Compound & Space group & Functional & Result \\
\hline
Sc$_{4}$GeSbTe$_{2}$ & P2/m & r²SCAN & plasma energy 3.25 eV; rms band velocity at the Fermi level 5.59 ×10⁵ m/s; λ × ρ$_{0}$ 26.5 ×10⁻¹⁶ Ω m²; smallest principal plasma frequency 3.07 eV; largest principal plasma frequency 3.39 eV; ρλ along the most favorable axis 25.3 ×10⁻¹⁶ Ω m² \\
SrPd$_{3}$B & Pm-3m & r²SCAN & plasma energy 3.87 eV; rms band velocity at the Fermi level 3.53 ×10⁵ m/s; λ × ρ$_{0}$ 12.8 ×10⁻¹⁶ Ω m² \\
SrCa$_{2}$LaTe$_{4}$ & P2/m & r2SCAN+rVV10 & plasma energy 2.94 eV; rms band velocity at the Fermi level 6.18 ×10⁵ m/s; λ × ρ$_{0}$ 35.4 ×10⁻¹⁶ Ω m²; smallest principal plasma frequency 2.79 eV; largest principal plasma frequency 3.10 eV; ρλ along the most favorable axis 32.3 ×10⁻¹⁶ Ω m² \\
V$_{4}$Mo$_{2}$Ge$_{3}$C$_{3}$ & C2/c & r²SCAN & plasma energy 4.11 eV; rms band velocity at the Fermi level 3.38 ×10⁵ m/s; λ × ρ$_{0}$ 10.9 ×10⁻¹⁶ Ω m²; smallest principal plasma frequency 3.71 eV; largest principal plasma frequency 4.34 eV; ρλ along the most favorable axis 10.0 ×10⁻¹⁶ Ω m² \\
PrMn2Ge2 & I4/mmm & r²SCAN & plasma energy 1.67 eV; rms band velocity at the Fermi level 1.98 ×10⁵ m/s; λ × ρ$_{0}$ 40.4 ×10⁻¹⁶ Ω m²; smallest principal plasma frequency 1.57 eV; largest principal plasma frequency 1.84 eV; ρλ along the most favorable axis 37.6 ×10⁻¹⁶ Ω m² \\
Sr$_{8}$RhPt$_{2}$ & C2/m & r²SCAN & plasma energy 1.88 eV; rms band velocity at the Fermi level 3.49 ×10⁵ m/s; λ × ρ$_{0}$ 51.6 ×10⁻¹⁶ Ω m²; smallest principal plasma frequency 1.85 eV; largest principal plasma frequency 1.92 eV; ρλ along the most favorable axis 50.0 ×10⁻¹⁶ Ω m² \\
YPd$_{2}$In$_{2}$ & P4/nmm & r²SCAN & plasma energy 4.46 eV; rms band velocity at the Fermi level 5.77 ×10⁵ m/s; λ × ρ$_{0}$ 14.9 ×10⁻¹⁶ Ω m²; smallest principal plasma frequency 2.98 eV; largest principal plasma frequency 5.04 eV; ρλ along the most favorable axis 11.6 ×10⁻¹⁶ Ω m² \\
BaAg$_{3}$Ga$_{2}$ & Cmcm & r²SCAN & plasma energy 3.48 eV; rms band velocity at the Fermi level 4.81 ×10⁵ m/s; λ × ρ$_{0}$ 22.0 ×10⁻¹⁶ Ω m²; smallest principal plasma frequency 3.00 eV; largest principal plasma frequency 4.22 eV; ρλ along the most favorable axis 17.1 ×10⁻¹⁶ Ω m² \\
ZrTi$_{2}$Al$_{2}$ & P4/mbm & r²SCAN & plasma energy 1.69 eV; rms band velocity at the Fermi level 1.63 ×10⁵ m/s; λ × ρ$_{0}$ 29.8 ×10⁻¹⁶ Ω m²; smallest principal plasma frequency 1.43 eV; largest principal plasma frequency 2.12 eV; ρλ along the most favorable axis 20.3 ×10⁻¹⁶ Ω m² \\
MoCr4Ru & F-43m & r²SCAN & plasma energy 3.78 eV; rms band velocity at the Fermi level 2.76 ×10⁵ m/s; λ × ρ$_{0}$ 9.99 ×10⁻¹⁶ Ω m² \\
Ni$_{12}$GeSi$_{3}$ & P4/mmm & r²SCAN & plasma energy 1.90 eV; rms band velocity at the Fermi level 1.60 ×10⁵ m/s; λ × ρ$_{0}$ 25.3 ×10⁻¹⁶ Ω m²; smallest principal plasma frequency 1.81 eV; largest principal plasma frequency 1.94 eV; ρλ along the most favorable axis 23.8 ×10⁻¹⁶ Ω m² \\
LaPtGa$_{2}$Si & I4mm & r²SCAN & plasma energy 4.22 eV; rms band velocity at the Fermi level 6.96 ×10⁵ m/s; λ × ρ$_{0}$ 19.9 ×10⁻¹⁶ Ω m²; smallest principal plasma frequency 4.11 eV; largest principal plasma frequency 4.45 eV; ρλ along the most favorable axis 17.9 ×10⁻¹⁶ Ω m² \\
Ba3Rh & C2/m & r2SCAN+rVV10 & plasma energy 2.35 eV; rms band velocity at the Fermi level 3.62 ×10⁵ m/s; smallest principal plasma frequency 2.20 eV; largest principal plasma frequency 2.47 eV \\
Ag$_{2}$ZnGa & Fm-3m & r²SCAN & plasma energy 8.05 eV; rms band velocity at the Fermi level 14.4 ×10⁵ m/s; λ × ρ$_{0}$ 11.3 ×10⁻¹⁶ Ω m² \\
NbPd$_{6}$Te & P4/mmm & r²SCAN & plasma energy 3.84 eV; rms band velocity at the Fermi level 4.50 ×10⁵ m/s; λ × ρ$_{0}$ 16.2 ×10⁻¹⁶ Ω m²; smallest principal plasma frequency 3.83 eV; largest principal plasma frequency 3.84 eV; ρλ along the most favorable axis 15.1 ×10⁻¹⁶ Ω m² \\
Mn$_{3}$NiAs$_{4}$ & P2/m & r²SCAN & plasma energy 4.56 eV; rms band velocity at the Fermi level 4.64 ×10⁵ m/s; λ × ρ$_{0}$ 12.7 ×10⁻¹⁶ Ω m²; smallest principal plasma frequency 4.37 eV; largest principal plasma frequency 4.66 eV; ρλ along the most favorable axis 12.0 ×10⁻¹⁶ Ω m² \\
ZrMnGe & Pnma & r²SCAN & plasma energy 1.42 eV; rms band velocity at the Fermi level 2.31 ×10⁵ m/s; λ × ρ$_{0}$ 58.0 ×10⁻¹⁶ Ω m²; smallest principal plasma frequency 1.11 eV; largest principal plasma frequency 1.69 eV; ρλ along the most favorable axis 43.1 ×10⁻¹⁶ Ω m² \\
YCo2AlC & Cmcm & r²SCAN & plasma energy 3.21 eV; rms band velocity at the Fermi level 3.25 ×10⁵ m/s; λ × ρ$_{0}$ 16.4 ×10⁻¹⁶ Ω m²; smallest principal plasma frequency 2.82 eV; largest principal plasma frequency 3.68 eV; ρλ along the most favorable axis 12.6 ×10⁻¹⁶ Ω m² \\
Pd9CuAl2 & P4/mmm & r²SCAN & plasma energy 4.33 eV; rms band velocity at the Fermi level 3.43 ×10⁵ m/s; λ × ρ$_{0}$ 10.6 ×10⁻¹⁶ Ω m²; smallest principal plasma frequency 3.96 eV; largest principal plasma frequency 4.50 eV; ρλ along the most favorable axis 10.2 ×10⁻¹⁶ Ω m² \\
Hf3Cu & P4/mmm & r²SCAN & plasma energy 2.97 eV; rms band velocity at the Fermi level 3.18 ×10⁵ m/s; λ × ρ$_{0}$ 19.6 ×10⁻¹⁶ Ω m²; smallest principal plasma frequency 2.33 eV; largest principal plasma frequency 3.25 eV; ρλ along the most favorable axis 16.2 ×10⁻¹⁶ Ω m² \\
Ca$_{2}$CuRhN$_{2}$ & Pmmm & r²SCAN & plasma energy 4.03 eV; rms band velocity at the Fermi level 4.74 ×10⁵ m/s; λ × ρ$_{0}$ 19.2 ×10⁻¹⁶ Ω m²; smallest principal plasma frequency 0.64 eV; largest principal plasma frequency 6.69 eV; ρλ along the most favorable axis 8.07 ×10⁻¹⁶ Ω m² \\
Ti$_{5}$Rh$_{2}$In$_{4}$ & Pbam & r²SCAN & plasma energy 2.43 eV; rms band velocity at the Fermi level 2.92 ×10⁵ m/s; λ × ρ$_{0}$ 27.1 ×10⁻¹⁶ Ω m²; smallest principal plasma frequency 1.52 eV; largest principal plasma frequency 3.53 eV; ρλ along the most favorable axis 15.0 ×10⁻¹⁶ Ω m² \\
TaNb14W & Cmmm & r²SCAN & plasma energy 7.09 eV; rms band velocity at the Fermi level 5.18 ×10⁵ m/s; λ × ρ$_{0}$ 5.47 ×10⁻¹⁶ Ω m²; smallest principal plasma frequency 6.59 eV; largest principal plasma frequency 8.00 eV; ρλ along the most favorable axis 4.33 ×10⁻¹⁶ Ω m² \\
LaNi$_{2}$Ga$_{2}$ & Fddd & r²SCAN & plasma energy 3.36 eV; rms band velocity at the Fermi level 3.33 ×10⁵ m/s; λ × ρ$_{0}$ 15.6 ×10⁻¹⁶ Ω m²; smallest principal plasma frequency 2.85 eV; largest principal plasma frequency 3.99 eV; ρλ along the most favorable axis 12.0 ×10⁻¹⁶ Ω m² \\
Sc$_{3}$Al$_{5}$ & Cmcm & r²SCAN & plasma energy 3.58 eV; rms band velocity at the Fermi level 4.25 ×10⁵ m/s; λ × ρ$_{0}$ 17.2 ×10⁻¹⁶ Ω m²; smallest principal plasma frequency 3.19 eV; largest principal plasma frequency 3.91 eV; ρλ along the most favorable axis 14.5 ×10⁻¹⁶ Ω m² \\
LuOsB4 & Pbam & r²SCAN & plasma energy 3.03 eV; rms band velocity at the Fermi level 4.96 ×10⁵ m/s; λ × ρ$_{0}$ 28.5 ×10⁻¹⁶ Ω m²; smallest principal plasma frequency 2.76 eV; largest principal plasma frequency 3.19 eV; ρλ along the most favorable axis 25.3 ×10⁻¹⁶ Ω m² \\
PaRuB4 & Cmmm & r²SCAN & plasma energy 3.01 eV; rms band velocity at the Fermi level 2.93 ×10⁵ m/s; λ × ρ$_{0}$ 17.3 ×10⁻¹⁶ Ω m²; smallest principal plasma frequency 1.89 eV; largest principal plasma frequency 3.97 eV; ρλ along the most favorable axis 10.4 ×10⁻¹⁶ Ω m² \\
SrYPd$_{4}$In$_{2}$ & P-6m2 & r²SCAN & plasma energy 5.14 eV; rms band velocity at the Fermi level 6.43 ×10⁵ m/s; λ × ρ$_{0}$ 12.9 ×10⁻¹⁶ Ω m²; smallest principal plasma frequency 3.37 eV; largest principal plasma frequency 5.82 eV; ρλ along the most favorable axis 10.2 ×10⁻¹⁶ Ω m² \\
NbV$_{8}$W$_{3}$ & P3m1 & r²SCAN & plasma energy 3.26 eV; rms band velocity at the Fermi level 3.23 ×10⁵ m/s; λ × ρ$_{0}$ 15.9 ×10⁻¹⁶ Ω m²; smallest principal plasma frequency 2.77 eV; largest principal plasma frequency 3.47 eV; ρλ along the most favorable axis 14.6 ×10⁻¹⁶ Ω m² \\
NiRhSn$_{4}$ & P4/mmm & r²SCAN & plasma energy 5.27 eV; rms band velocity at the Fermi level 7.63 ×10⁵ m/s; λ × ρ$_{0}$ 15.3 ×10⁻¹⁶ Ω m²; smallest principal plasma frequency 4.62 eV; largest principal plasma frequency 5.56 eV; ρλ along the most favorable axis 13.8 ×10⁻¹⁶ Ω m² \\
Hf$_{2}$TiNi$_{2}$Pd$_{2}$As$_{4}$ & Pm & r²SCAN & plasma energy 1.14 eV; rms band velocity at the Fermi level 2.48 ×10⁵ m/s; λ × ρ$_{0}$ 102 ×10⁻¹⁶ Ω m²; smallest principal plasma frequency 1.02 eV; largest principal plasma frequency 1.28 eV; ρλ along the most favorable axis 83.3 ×10⁻¹⁶ Ω m² \\
La$_{6}$CoIn$_{2}$ & C2/m & r²SCAN & plasma energy 2.36 eV; rms band velocity at the Fermi level 2.70 ×10⁵ m/s; λ × ρ$_{0}$ 25.7 ×10⁻¹⁶ Ω m²; smallest principal plasma frequency 2.23 eV; largest principal plasma frequency 2.54 eV; ρλ along the most favorable axis 22.9 ×10⁻¹⁶ Ω m² \\